Q: What does DFT (r2SCAN) give for LaRhCuGa₂ (I4̄m2)?
A: The energy of formation is -0.61 eV per atom.

Q: What does r2SCAN+rVV10 give for Bi₂Te₃ (C2/m)?
A: The energy of formation is -0.20 eV per atom.
As measured, Bi2Te3 (R-3m) has a formation enthalpy of -77.4 kJ/mol, or -0.16 eV/atom (298 K).

Task: estimate the RPBE result for Ca₄GdO(BO₃)₃ (Cm).
Answer: energy of formation -2.83 eV per atom

Task: estimate the r2SCAN+D3(BJ) result for Pt2PdSe6 (P-31m).
Answer: energy of formation -0.40 eV per atom

Task: estimate the MS0 result for ordered CaHgSi₀.₅Ge₀.₅ (P6̄m2).
Answer: energy of formation -0.48 eV per atom

Task: estimate the DFT (r2SCAN) result for ZrNb₂O₅ (P1̄).
Answer: energy of formation -2.95 eV per atom

Task: estimate the MS2 result for ordered Ba₀.₅Sr₀.₅ZrO₃ (Imm2) (remark: doubtful: it includes the strain energy of another functional's geometry).
Answer: energy of formation -3.49 eV per atom

Q: What does DFT (r2SCAN) give for Ti3Mn2C (R32)?
A: The energy of formation is -0.29 eV per atom.

Task: estimate the WC result for Mg₂AgAlTe₄ (I4̄2m) (remark: doubtful: it includes the strain energy of another functional's geometry).
Answer: energy of formation -0.55 eV per atom

Q: What does vdW-DF2 give for TiSnPtSe₆ (P312)?
A: The energy of formation is -0.52 eV per atom.

Task: estimate the r2SCAN+rVV10 result for C₆H₁₂MgO₁₄P₂ (P1̄).
Answer: energy of formation -1.23 eV per atom

Q: What does DFT (r2SCAN) give for Sc₄N₃ (R3̄m)?
A: The energy of formation is -1.88 eV per atom.

Task: estimate the DFT (r2SCAN) result for Sc₄Ag₂AuIn (R3̄m).
Answer: energy of formation -0.51 eV per atom

Q: What does SCAN+rVV10 give for Mg₅InSi (P4/mmm)?
A: The energy of formation is -0.09 eV per atom.

Q: What does DFT (r2SCAN) give for Ca₃CuAl₃Sn₂ (P6̄2m)?
A: The energy of formation is -0.46 eV per atom.

Q: What does rSCAN give for Cu₃TaS₃Te (R3m) (remark: doubtful: it includes the strain energy of another functional's geometry)?
A: The energy of formation is -0.65 eV per atom.

Task: estimate the hybrid DFT (HSE06) result for Ta₂NbRu₂Cu (P4mm).
Answer: energy of formation -0.25 eV per atom

Q: What does r2SCAN+rVV10 give for Mn₃Se₂S (Cmcm)?
A: The energy of formation is -0.98 eV per atom.

Task: estimate the r2SCAN+rVV10 result for InSnSe3 (P-1).
Answer: energy of formation -0.50 eV per atom

Q: What does DFT-PBEsol give for Ni₃RhGa₄ (R3)?
A: The energy of formation is -0.48 eV per atom.

Q: What does DFT (r2SCAN) give for GaAlNP (P3m1)?
A: The energy of formation is -0.51 eV per atom.

Q: What does DFT (r2SCAN) give for TiCrC2 (P63/mmc)?
A: The energy of formation is -0.43 eV per atom.

Task: estimate the r2SCAN+U result for Ni₃OF₅ (Pmn2₁).
Answer: energy of formation -2.00 eV per atom

Q: What does PET-MAD-S 1.6 (machine-learned potential) give for LiMoOsIn (F4̄3m)?
A: The energy of formation is 0.06 eV per atom.

Q: What does SevenNet-l3i5 (machine-learned potential) give for TaNb₅N₆ (R32)?
A: The energy of formation is -1.13 eV per atom.

Task: estimate the DFT (r2SCAN) result for NiGaSi (P4/nmm).
Answer: energy of formation -0.38 eV per atom

Q: What does DFT (r2SCAN) give for YCu₂Zn₂ (P4/nmm)?
A: The energy of formation is -0.26 eV per atom.

Q: What does r2SCAN+D3(BJ) give for BaSr₄N₂Se₂ (C2/m)?
A: The energy of formation is -1.40 eV per atom.

Task: estimate the DFT-PBEsol result for PbSn2S2Se (Cmc21).
Answer: energy of formation -0.47 eV per atom

Task: estimate the PBEsol+D3(BJ) result for ordered GaTe₀.₅S₀.₅ (C2/m) (remark: doubtful: it includes the strain energy of another functional's geometry).
Answer: energy of formation -0.44 eV per atom

Q: What does MS-PBEl give for SrMg2Cu2 (I4/mmm)?
A: The energy of formation is -0.06 eV per atom.

Task: estimate the r2SCAN+rVV10 result for C₁₄H₁₅NO₂S₂ (P2₁).
Answer: energy of formation -0.08 eV per atom